HSE06+D3 run on carbon monoxide (Pnma, orthorhombic) (remark: doubtful: two programs disagree under rVV10) finished: cell volume = 174.7 Å³, number of formula units Z = 4
r2SCAN meta-GGA run on BaPd2S4 (P2_1/m, monoclinic) finished: unit-cell volume (14 atoms) = 314.6 Å³